{"formula": "SnRh12Ti3", "sg": "P4/mmm", "xc": "r2SCAN", "ε″ (interband, 0.5 eV)": 66, "ε″ (interband, 0.75 eV)": 53, "ε″ (interband, 1 eV)": 59, "ε″ (interband, 1.25 eV)": 55, "ε″ (interband, 1.5 eV)": 45, "ε″ (interband, 2 eV)": 37}